1. inverse spinel MgFe₂O₄ (#74): r2SCANh unit cell volume 289.8 Å³, number of formula units Z 4, volume per atom 10.35 Å³
2. Zr₄SiC₂Sb (#187): PBEsol unit cell volume 132.8 Å³, number of formula units Z 1
3. In2Al3As3P2 (R3m): GFN1-xTB (tight binding) unit cell volume (hexagonal axes) 697.3 Å³, number of formula units Z 3
4. ZrTaSe₂Te₂ (#156): SCAN+rVV10 unit cell volume (Z = 1) 156.5 Å³, volume per atom 26.08 Å³